Calculated properties

1. Li2PuCl8 (space group C2/m): r2SCAN+rVV10 conduction-band effective mass 21.00 m_0
2. Rb2NbSe2S (space group C2/m, No. 12): r2SCAN+rVV10 conduction-band effective mass 1.70 m_0
3. Tl2NpBr2Cl4 (space group C2/m): r2SCAN+rVV10 conduction-band effective mass 16.00 m_0
4. MnAs2S4 (space group C2/m, No. 12): r2SCAN+rVV10 conduction-band effective mass 0.45 m_0
5. sodium cadmium chloride Na3Cd2Cl7 (space group I4/mmm, No. 139): vdW-DF-C09 conduction-band effective mass 0.46 m_0
6. Li2BrCl (space group P3m1, No. 156): r2SCAN conduction-band effective mass 0.48 m_0
7. calcium bismuth oxide Ca4Bi6O13 (space group Amm2, No. 38): LDA conduction-band effective mass 0.37 m_0
8. strontium magnesium oxide Sr4MgO5 (space group I4/mmm, No. 139): PBEsol+D3(BJ) conduction-band effective mass 0.55 m_0
9. NaSc2AsO6 (space group R3, No. 146): PBEsol conduction-band effective mass 0.83 m_0
10. As2O3 (arsenious oxide) (space group P4_2/n, No. 86): r2SCAN+rVV10 conduction-band effective mass 1.10 m_0
11. TlGaSb2O8 (space group Cmmm, No. 65): r2SCAN conduction-band effective mass 0.21 m_0
12. MgBiS2Br (space group C2/m): r2SCAN conduction-band effective mass 0.44 m_0
13. La2TiP2N6 (space group R-3m, No. 166): r2SCAN conduction-band effective mass 1.20 m_0
14. lithium chromium oxide Li2CrO2 (space group Immm, No. 71): r2SCAN+U conduction-band effective mass 1.40 m_0
15. TlAg3S2 (space group Pbcn): r2SCAN conduction-band effective mass 0.34 m_0
16. yttrium magnesium telluride Y2MgTe4 (space group C2/m, No. 12): r2SCAN+rVV10 conduction-band effective mass 0.55 m_0